{"compound": "monoclinic Sn2GePb5", "space_group": "No. 6", "method": "r²SCAN", "bulk modulus [GPa]": 34}
{"compound": "orthorhombic TiVMo3", "space_group": "No. 63", "method": "r²SCAN", "bulk modulus [GPa]": 218}
{"compound": "monoclinic HfZr2NiPd3As4", "space_group": "No. 6", "method": "r²SCAN", "bulk modulus [GPa]": 136}
{"compound": "chalcopyrite GaSb0.5As0.5", "method": "r²SCAN", "bulk modulus [GPa]": 62}
{"compound": "Cu3Zn2Al", "space_group": "Cmmm", "method": "r²SCAN", "bulk modulus [GPa]": 136}
{"compound": "trigonal Ni4Nb2O9", "space_group": "No. 165", "method": "r2SCAN+U", "bulk modulus [GPa]": 188}
{"compound": "hexagonal CaMgIn6", "space_group": "No. 187", "method": "r²SCAN", "bulk modulus [GPa]": 42}
{"compound": "orthorhombic LaMg14Al", "space_group": "No. 38", "method": "r²SCAN", "bulk modulus [GPa]": 39}
{"compound": "monoclinic RaSr2Mn2Si4O14", "space_group": "No. 5", "method": "r2SCAN+U", "bulk modulus [GPa]": 104}
{"compound": "hexagonal Zr3Cu4Ga2", "space_group": "No. 189", "method": "GGA-PBEsol", "bulk modulus [GPa]": 140}
{"compound": "orthorhombic Cr2Ir3B5", "space_group": "No. 44", "method": "r²SCAN", "bulk modulus [GPa]": 266}
{"compound": "CaNb4O6", "space_group": "P4/mmm", "method": "r²SCAN", "bulk modulus [GPa]": 202}